Computed values

When Ru6AlSi5 [Immm] is calculated with r²SCAN, the reflectance at a wavelength of 450 nm is 40 %, the reflectance at a wavelength of 550 nm is 38 %, the reflectance at a wavelength of 633 nm is 35 % and the reflectance at a wavelength of 650 nm is 34 %.

We ran HSE06+D3 on a sheet of γ-InSe [R3m] (1 layer) and found that its cleavage energy is 0.2 J m⁻².

We ran HSE on the XPS Ca 2p3/2 signal of BaCaSn [Pnma, No. 62] and found that its core-electron binding energy (CEBE) measured from the VB top is 345.18 eV.

We ran r2SCAN+rVV10 on glassy Ta0.38Ga0.26Ti0.22Si0.14O2.06 (remark: a learned potential made the glass) and found that its harmonic phonon specific heat at 100 K is 0.166 J/g·K, its harmonic phonon specific heat at 150 K is 0.249 J/g·K, its harmonic phonon specific heat at 200 K is 0.315 J/g·K, its harmonic phonon specific heat at 250 K is 0.365 J/g·K, its harmonic phonon specific heat at room temperature is 0.404 J/g·K and its harmonic phonon specific heat at 400 K is 0.457 J/g·K.

When ZnInAlTe2Se2 [C2, No. 5] is calculated with r2SCAN+rVV10, the me* is 0.21 mₑ.

We ran r²SCAN on Ba2PdPt2 [Immm, No. 71] and found that its real dielectric function ε1(633 nm) is 4.4 and its Im(ε) at 633 nm is 11.

We ran HSE on Li4TiS4 [I-42m, No. 121] and found that its theoretical lowest direct bandgap is 3.977 eV.

When YAsTe [Pnma] is calculated with r2SCAN with spin–orbit coupling (remark: The undoped crystal's own electrons and holes change the coefficient by 10 μV/K or more up to 10²¹ per cm³ at 300 K, up to 10²¹ at 600 K and up to 10²¹ at 900 K, and the second set's often at heavier doping and lower temperature too. Those values, of which some even have their sign reversed, hang on the overlap, and on giving electrons and holes the same relaxation time. r2SCAN can close a real gap. HSE06 gives these bands no gap), the intrinsic thermopower at room temperature with a scattering rate proportional to the density of states is -71 uV/K, the intrinsic thermopower at 600 K with a scattering rate proportional to the density of states is -91 uV/K and the intrinsic thermopower at 900 K with a scattering rate proportional to the density of states is -91 uV/K.

We ran r2SCAN+rVV10 on Al4SnTe7 [Pmn2_1, No. 31] and found that its hull distance is 36 meV atom⁻¹, its cohesion energy is 3.46 eV/atom, its density is 4.57 g cm⁻³ and its formation energy with SOC is -0.449 eV/atom.

We ran r²SCAN on Ga3AlN4 [P-43m, No. 215] (temp. 300 K) and found that its 100 × F_cubic/F_harmonic at classical thermal displacements is 13, its % of heat-carrying phonon scattering from 4ph processes is 3 and its percentage contribution of tunneling to thermal conductivity is 1.

When HfTiTe4 [P2/m, No. 10] is calculated with rVV10, the average volume per atom is 30 Å^3/atom.

When Co7Rh [P-6m2, No. 187] is calculated with r²SCAN, the theoretical E_gap is 0.0 eV.

We ran HSE on C6H24Br2N4O2 [P2_1/c, No. 14] and found that its theoretical E_gap is 6.0 eV.

We ran r²SCAN on ZnO [R3m] and found that its phonon free energy at 50 K is 59 meV atom⁻¹, its phonon free energy at 100 K is 57 meV atom⁻¹, its phonon free energy at 200 K is 46 meV atom⁻¹, its phonon free energy at 298 K is 27 meV atom⁻¹, its phonon free energy at 600 K is -68 meV atom⁻¹ and its phonon free energy at 1000 K is -251 meV atom⁻¹.

When Sc2S3 [Pnma] is calculated with r²SCAN, the hole effective mass along b is 0.34 mₑ, the c-axis hole effective mass is 1.4 mₑ and the a-axis hole mass mh,a is 2.8 mₑ.

We ran r²SCAN on Cs5AuI4 [I4/mmm] and found that its lowest q = 0 optical phonon frequency ν_opt (minus sign if imaginary) is 11.05 cm⁻¹, its direction-averaged optical dielectric constant is 2.766, its directionally averaged long-wavelength refractive index is 1.663 and its signed birefringence (nε − nω) is -0.003.

We ran DD-RSH-CAM on InMoO4F [C2/m] (at 6 GPa) and found that its theoretical lowest direct bandgap is 7.173 eV.

We ran r²SCAN on KNpN2 [C2/m] and found that its average volume per atom is 18 Å^3/atom.

We ran r²SCAN on Au6Zn8Ga [R-3] and found that its average volume per atom is 17 Å^3/atom.

We ran r2SCAN+rVV10 on the tetragonal AlGaAs2(100) [zincblende (110)]/tetragonal Bi2O2Se(103) interface and found that its work of interfacial separation is 1.23 J m⁻², its shortest interatomic distance across the interface is 1.73 angstrom and its interfacial dipole is 0.58 eV.

We ran r²SCAN on BaSrPtAu [P3m1, No. 156] and found that its imaginary part of the interband dielectric function at 3 eV is 6.1 and its imaginary part of the interband dielectric function at 5 eV is 5.6.

When Y4InS2 [Cmcm, No. 63] is calculated with r2SCAN+rVV10, the PDOS(EF) of yttrium 4d orbitals per eV per atom of Y is 0.89, the PDOS(EF) of indium 5s orbitals per eV per atom of In is 0.011, the PDOS(EF) of indium 5p orbitals per eV per atom of In is 0.20 and the PDOS(EF) of sulfur 3p orbitals per eV per atom of S is 0.055.

We ran r2SCAN+rVV10 on MgSb3 [Pmm2] and found that its abs. cross section per particle volume (small sphere in water, 400–700 nm) is 15 μm²/μm³ and its abs. cross section per particle volume (small sphere in water, 700–1350 nm) is 3.8 μm²/μm³.

We ran r²SCAN on a boron monovacancy adjacent to a nitrogen monovacancy in c-BN (remark: v_B(-3) may not be converged; v_N can rearrange into a lower defect) and found that its binding energy Eb for V_{B} (q = -3) + V_{N} (q = +1) -> (V_{B}–V_{N}) (q = -2) (energy cost of separating the pair) is 3.95 eV.

When InGaN2 [I-42d, No. 122] is calculated with r²SCAN, the shear elastic modulus is 78.8 GPa, the modulus of elasticity in tension is 204 GPa, the Poisson's coefficient ν is 0.29, the density is 6.62 g cm⁻³, the B is 166 GPa and the A^U is 1.2.

We ran r²SCAN on Pt5Ag4 [I4/mmm, No. 139] and found that its average Bader volume of Pt is 17.1 Å3 and its average Bader volume of Ag is 14.6 Å3.

When 6H-ZnS is calculated with r²SCAN, the lattice constant a is 3.809 angstrom and the c-axis lattice parameter is 18.69 angstrom. When it is measured, a = 3.82, c = 18.71 Å (6H).

When potassium-site barium in K2Si2O5 [Cc, No. 9] (Wyckoff position 4a at (0, 0.01, 0), chemical potentials most favourable to the defect) is calculated with r2SCAN with HSE06 band edges (remark: further charges may be stable), the defect formation energy at the valence band maximum (q = +1) is -3.92 eV and the defect formation energy at the valence band maximum (q = -1) is 8.32 eV.

When AgGaTeSe [Cc, No. 9] is calculated with r2SCAN+rVV10 shifted to the HSE06 gap, the theoretical onset energy in excess of the band gap Eg is 0.18 eV, the threshold energy for direct absorption of 10 per micrometer is 2.44 eV, the direct optical absorption coefficient α at λ = 589 nm is 5.6 per μm and the theoretical maximum power conversion efficiency of a 0.5 μm thick solar cell from direct absorption is 28.5 %.

When YAg on InAs(001) is calculated with r²SCAN, the interfacial energy σ is -1.35 J m⁻².

When CsAuMnTe2 [Cmme, No. 67] is calculated with GGA-PBEsol (remark: not the ground state), the K0 is 18 GPa.

When Y2Pt9In [P4/mmm] is calculated with r²SCAN, the electronic DOS at the Fermi energy is 0.73 per eV per atom.